Calculations on Zr₂MoGa intermetallic (space group P4/mmm) with DFT-r2SCAN yield a principal component of the electric field gradient at the zirconium site of 4.99 ×10²¹ V/m², an asymmetry parameter η of the Zr EFG tensor of 0.34, a Zr quadrupolar coupling magnitude of 21.2 MHz, a highest ν_NQR(Zr) of 6.23 MHz, a principal component of the electric field gradient at the molybdenum site of -3.12 ×10²¹ V/m² and an asymmetry parameter η of the Mo EFG tensor of 0.00.
With DFT-r2SCAN, we obtain for TlGeTaS5 (space group P-1) a principal component of the electric field gradient at the tantalum site of 6.34 ×10²¹ V/m², an asymmetry parameter η of the Ta EFG tensor of 0.09, a Ta quadrupolar coupling magnitude of 486 MHz and a highest ν_NQR(Ta) of 104 MHz.
Calculations on Rb2Zn3Se4 (space group Ibam) with r²SCAN+rVV10 yield a principal component of the electric field gradient at the rubidium site of 1.24 ×10²¹ V/m², an asymmetry parameter η of the Rb EFG tensor of 0.47, a Rb quadrupolar coupling magnitude of 3.99 MHz, a highest ν_NQR(Rb) of 2.07 MHz, a principal component of the electric field gradient at the selenium site of -8.19 ×10²¹ V/m² and an asymmetry parameter η of the Se EFG tensor of 0.81.
Calculations on K₃Lu(PO₄)₂ (space group P3̄) with DFT-r2SCAN yield a principal component of the electric field gradient at the phosphorus site of -2.65 ×10²¹ V/m² and an asymmetry parameter η of the P EFG tensor of 0.21.